Computed values

r2SCAN with HSE06 band edges predicts that the N_{As} defect in CaGa2As2 (#194) (in the growth regime where the defect forms most readily) (remark: further charges may be stable) has a formation energy for EF in the middle of the band gap of 1.60 eV.
r2SCAN+rVV10 with HSE06 band edges gives the At_{Br} defect in K8At5Br3 (#166) (in the growth regime where the defect forms most readily) a formation energy for EF in the middle of the band gap of -0.01 eV.
r2SCAN with HSE06 band edges predicts that the N_{i} defect in Sr5Ti2N6 (#15) (in the growth regime where the defect forms most readily) has a formation energy for EF in the middle of the band gap of 1.32 eV.
r2SCAN with HSE06 band edges gives the Hf_{Ca} defect in Ca2Hf7O16 (#148) (in the growth regime where the defect forms most readily) a formation energy for EF in the middle of the band gap of -1.21 eV.
r2SCAN with HSE06 band edges predicts that the Mg_{La} defect in H-lanthanum borate (#11) (in the growth regime where the defect forms most readily) (remark: further charges may be stable) has a formation energy for EF in the middle of the band gap of 0.80 eV.
r2SCAN+rVV10 with HSE06 band edges predicts that the La_{Sr} defect in strontium selenite (#14) (in the growth regime where the defect forms most readily) has a formation energy for EF in the middle of the band gap of 1.06 eV.
r2SCAN with HSE06 band edges gives N vacancy in La2NBr2F (Ibam) (in the growth that favours it most) (remark: further charges may be stable) a formation energy for EF in the middle of the band gap of -1.80 eV.
r2SCAN with HSE06 band edges gives Hf vacancy in Hf3ZrO8 (P-1) (site 2i at 0.22 0.21 0.48, in the growth that favours it most) (remark: further charges may be stable) a formation energy for EF in the middle of the band gap of 2.86 eV.
r2SCAN+rVV10 with HSE06 band edges predicts that the N_{Se} defect in WMoSe4 (#187) (2h position, fractional coordinates 1/3, 2/3, 0.13, in the growth environment where the defect forms most easily) has a formation energy for EF in the middle of the band gap of 1.13 eV.
r2SCAN+rVV10 with HSE06 band edges gives the N_{Se} defect in CdInPSe (#160) (in the growth regime where the defect forms most readily) a formation energy for EF in the middle of the band gap of 2.40 eV.
r2SCAN with HSE06 band edges predicts that interstitial H in SiO2 (I-42d) (in the growth that favours it most) has a formation energy for EF in the middle of the band gap of 2.04 eV.
r2SCAN with HSE06 band edges gives the F_{O} defect in weberite-type calcium pyroantimonate (lattice site 8h, frac. coords 0 0.09 0.27, in the growth limit where the defect forms most readily) a formation energy for EF in the middle of the band gap of -0.51 eV.
r2SCAN+rVV10 with HSE06 band edges predicts that the Co_{Mo} defect in 2H-molybdenum disulphide (#194) (in the growth regime where the defect forms most readily) has a formation energy for EF in the middle of the band gap of 2.67 eV.
r2SCAN+rVV10 with HSE06 band edges predicts that the V_{Ga} defect in GaAlSb2 (#122) (in the growth regime where the defect forms most readily) (remark: further charges may be stable) has a formation energy for EF in the middle of the band gap of 1.78 eV.
r2SCAN with HSE06 band edges predicts that the O_{i} defect in gamma-bismuth triborate (in the growth regime where the defect forms most readily) (remark: further charges may be stable) has a formation energy for EF in the middle of the band gap of 2.94 eV.
r2SCAN+rVV10 with HSE06 band edges gives Sn on In's site in CdIn4P4Se (R3m) (site 3a at 0 0 0.8, in the growth that favours it most) a formation energy for EF in the middle of the band gap of -0.16 eV.
r2SCAN with HSE06 band edges predicts that the N_{O} defect in ilmenite-type CuVO3 (#148) (in the growth regime where the defect forms most readily) has a formation energy for EF in the middle of the band gap of 2.61 eV.
r2SCAN with HSE06 band edges predicts that Li on Sr's site in Sr6Y2Al4O15 (C2) (site 2a at 0 0 0, in the growth that favours it most) (remark: further charges may be stable) has a formation energy for EF in the middle of the band gap of 0.28 eV.
r2SCAN with HSE06 band edges predicts that the V_{Ba} defect in barium zinc fluoride (#36) (in the growth regime where the defect forms most readily) (remark: further charges may be stable) has a formation energy for EF in the middle of the band gap of -1.43 eV.
r2SCAN+rVV10 with HSE06 band edges predicts that the V_{Ca} defect in CaAgBi (#186) (in the growth regime where the defect forms most readily) has a formation energy for EF in the middle of the band gap of -0.04 eV.
r2SCAN with HSE06 band edges gives the Al_{Mg} defect in cubic magnesium phosphide (in the growth regime where the defect forms most readily) a formation energy for EF in the middle of the band gap of 0.00 eV.
r2SCAN with HSE06 band edges gives Mo on Mg's site in Sr2MgMoO6 (I4/m) (in the growth that favours it most) (remark: further charges may be stable) a formation energy for EF in the middle of the band gap of -5.58 eV.
r2SCAN with HSE06 band edges gives the N_{S} defect in CaB4S7 (#31) (Wyckoff site 4b, x = 0.24, y = 0.84, z = 0.51, growth conditions minimizing the defect formation energy) (remark: further charges may be stable) a formation energy for EF in the middle of the band gap of 1.35 eV.
r2SCAN with HSE06 band edges predicts that the V_{Y} defect in YBiO3 (#62) (in the growth regime where the defect forms most readily) has a formation energy for EF in the middle of the band gap of -0.04 eV.